r2SCAN+rVV10 predicts that RbTmS₂ in R3̄m (at 300 K) has a median MFP of heat-carrying phonons of 29 nm, a thermal-conductivity-weighted median phonon group velocity of 2.0 km s⁻¹ and a thermal-conductivity-weighted median phonon lifetime of 14 ps. r2SCAN+rVV10 predicts that matlockite-type BaBrF in P4/nmm (at 300 K) has a median MFP of heat-carrying phonons of 13 nm, a thermal-conductivity-weighted median phonon group velocity of 1.7 km s⁻¹ and a thermal-conductivity-weighted median phonon lifetime of 7.7 ps. r2SCAN+rVV10 gives Ba₃FeUS₆ in R3̄c (at 600 K) a median MFP of heat-carrying phonons of 16 nm, a thermal-conductivity-weighted median phonon group velocity of 2.3 km s⁻¹ and a thermal-conductivity-weighted median phonon lifetime of 6.4 ps. r²SCAN gives In₂Ga₃P₃S₃ in Pmm2 (at 300 K) a median MFP of heat-carrying phonons of 44 nm, a thermal-conductivity-weighted median phonon group velocity of 2.1 km s⁻¹ and a thermal-conductivity-weighted median phonon lifetime of 25 ps. r2SCAN+U gives CaNi₃(P₂O₇)₂ in P2₁/c (at 300 K) a median MFP of heat-carrying phonons of 26 nm, a thermal-conductivity-weighted median phonon group velocity of 3.5 km s⁻¹ and a thermal-conductivity-weighted median phonon lifetime of 6.3 ps. r2SCAN+rVV10 predicts that Ag₃VTe₄ in P4̄3m (at 300 K) has a median MFP of heat-carrying phonons of 59 nm, a thermal-conductivity-weighted median phonon group velocity of 1.0 km s⁻¹ and a thermal-conductivity-weighted median phonon lifetime of 51 ps. r2SCAN+rVV10 predicts that Ca3AlSb3 in Pnma (at 300 K) has a median MFP of heat-carrying phonons of 29 nm, a thermal-conductivity-weighted median phonon group velocity of 2.2 km s⁻¹ and a thermal-conductivity-weighted median phonon lifetime of 13 ps. r2SCAN+rVV10 predicts that manganese thiophosphate (MnPS₃) in R3̄ (at 300 K) has a median MFP of heat-carrying phonons of 46 nm, a thermal-conductivity-weighted median phonon group velocity of 3.2 km s⁻¹ and a thermal-conductivity-weighted median phonon lifetime of 13 ps. r2SCAN+rVV10 gives VSe₄ in C2/c (at 600 K) a median MFP of heat-carrying phonons of 16 nm, a thermal-conductivity-weighted median phonon group velocity of 2.1 km s⁻¹ and a thermal-conductivity-weighted median phonon lifetime of 7.0 ps. r²SCAN predicts that LaAl(BO3)2 in R-3 (at 300 K) has a median MFP of heat-carrying phonons of 10 nm, a thermal-conductivity-weighted median phonon group velocity of 3.3 km s⁻¹ and a thermal-conductivity-weighted median phonon lifetime of 4.0 ps. r2SCAN+rVV10 predicts that BaUTe4 in C2/m (at 300 K) has a median MFP of heat-carrying phonons of 13 nm, a thermal-conductivity-weighted median phonon group velocity of 1.5 km s⁻¹ and a thermal-conductivity-weighted median phonon lifetime of 8.7 ps. r²SCAN predicts that full-Heusler Ru₂TiSi (at 300 K) has a median MFP of heat-carrying phonons of 30 nm, a thermal-conductivity-weighted median phonon group velocity of 3.1 km s⁻¹ and a thermal-conductivity-weighted median phonon lifetime of 11 ps. r²SCAN predicts that Cs₂K₂RuO₄ in C2/m (at 300 K) has a median MFP of heat-carrying phonons of 15 nm, a thermal-conductivity-weighted median phonon group velocity of 1.9 km s⁻¹ and a thermal-conductivity-weighted median phonon lifetime of 7.0 ps. r²SCAN gives CaGa₂As₂ in R3̄m (at 600 K) a median MFP of heat-carrying phonons of 14 nm, a thermal-conductivity-weighted median phonon group velocity of 2.3 km s⁻¹ and a thermal-conductivity-weighted median phonon lifetime of 5.7 ps. r²SCAN predicts that LiMgPdSn-type TiFeCoAl (at 300 K) has a median MFP of heat-carrying phonons of 61 nm, a thermal-conductivity-weighted median phonon group velocity of 3.7 km s⁻¹ and a thermal-conductivity-weighted median phonon lifetime of 20 ps. r2SCAN+U gives CaV₂O(PO₄)₂ in Pnma (at 600 K) a median MFP of heat-carrying phonons of 1.5 nm, a thermal-conductivity-weighted median phonon group velocity of 2.5 km s⁻¹ and a thermal-conductivity-weighted median phonon lifetime of 0.63 ps. r²SCAN predicts that CuAlTeS in Cc (at 600 K) has a median MFP of heat-carrying phonons of 90 nm, a thermal-conductivity-weighted median phonon group velocity of 2.5 km s⁻¹ and a thermal-conductivity-weighted median phonon lifetime of 31 ps. r²SCAN gives Ac2BiIrO8 in P-1 (at 300 K) a median MFP of heat-carrying phonons of 47 nm, a thermal-conductivity-weighted median phonon group velocity of 2.3 km s⁻¹ and a thermal-conductivity-weighted median phonon lifetime of 20 ps. r²SCAN gives TbCuB₅O₁₀ in Ibam (at 600 K) a median MFP of heat-carrying phonons of 3.4 nm, a thermal-conductivity-weighted median phonon group velocity of 3.0 km s⁻¹ and a thermal-conductivity-weighted median phonon lifetime of 1.7 ps. r²SCAN gives Ca₅Si₂N₆ in C2/m (at 300 K) a median MFP of heat-carrying phonons of 2.6 nm, a thermal-conductivity-weighted median phonon group velocity of 2.7 km s⁻¹ and a thermal-conductivity-weighted median phonon lifetime of 1.1 ps. r2SCAN+rVV10 predicts that ZnGa₂TeSe₃ in P1 (at 300 K) has a median MFP of heat-carrying phonons of 96 nm, a thermal-conductivity-weighted median phonon group velocity of 2.1 km s⁻¹ and a thermal-conductivity-weighted median phonon lifetime of 42 ps. r²SCAN gives Bi₃InMo₂O₁₂ in C2/c (at 300 K) a median MFP of heat-carrying phonons of 11 nm, a thermal-conductivity-weighted median phonon group velocity of 1.8 km s⁻¹ and a thermal-conductivity-weighted median phonon lifetime of 6.9 ps. r2SCAN+U predicts that Ni₂PdO₄ in Cmmm (at 300 K) has a median MFP of heat-carrying phonons of 50 nm, a thermal-conductivity-weighted median phonon group velocity of 3.3 km s⁻¹ and a thermal-conductivity-weighted median phonon lifetime of 14 ps. r²SCAN predicts that CuBSeS in I212121 (at 600 K) has a median MFP of heat-carrying phonons of 51 nm, a thermal-conductivity-weighted median phonon group velocity of 3.1 km s⁻¹ and a thermal-conductivity-weighted median phonon lifetime of 14 ps. r²SCAN gives Sr2Fe2OSe2F2 in I4/mmm (at 300 K) a median MFP of heat-carrying phonons of 10 nm, a thermal-conductivity-weighted median phonon group velocity of 2.3 km s⁻¹ and a thermal-conductivity-weighted median phonon lifetime of 4.8 ps. r2SCAN+rVV10 gives ordered ZrSe₁.₅S₀.₅ in Pmn2₁ (at 300 K) a median MFP of heat-carrying phonons of 51 nm, a thermal-conductivity-weighted median phonon group velocity of 2.6 km s⁻¹ and a thermal-conductivity-weighted median phonon lifetime of 24 ps. r²SCAN predicts that Zn₃MnSe₄ in P4̄3m (at 300 K) has a median MFP of heat-carrying phonons of 120 nm, a thermal-conductivity-weighted median phonon group velocity of 1.9 km s⁻¹ and a thermal-conductivity-weighted median phonon lifetime of 61 ps. r²SCAN gives NbPt₂ in Immm (at 600 K) a median MFP of heat-carrying phonons of 7.1 nm, a thermal-conductivity-weighted median phonon group velocity of 2.2 km s⁻¹ and a thermal-conductivity-weighted median phonon lifetime of 4.1 ps. r²SCAN gives MnV₄Se₈ in F4̄3m (at 600 K) a median MFP of heat-carrying phonons of 66 nm, a thermal-conductivity-weighted median phonon group velocity of 2.3 km s⁻¹ and a thermal-conductivity-weighted median phonon lifetime of 23 ps. r²SCAN predicts that Tb2Te4O11 in C2/c (at 600 K) has a median MFP of heat-carrying phonons of 13 nm, a thermal-conductivity-weighted median phonon group velocity of 2.3 km s⁻¹ and a thermal-conductivity-weighted median phonon lifetime of 5.5 ps. r2SCAN+rVV10 predicts that Mn₂Ga₂Se₅ in P3̄m1 (at 600 K) has a median MFP of heat-carrying phonons of 9.7 nm, a thermal-conductivity-weighted median phonon group velocity of 1.9 km s⁻¹ and a thermal-conductivity-weighted median phonon lifetime of 5.1 ps. r²SCAN gives double perovskite Sr₂GdRuO₆ (at 600 K) a median MFP of heat-carrying phonons of 11 nm, a thermal-conductivity-weighted median phonon group velocity of 2.8 km s⁻¹ and a thermal-conductivity-weighted median phonon lifetime of 3.7 ps.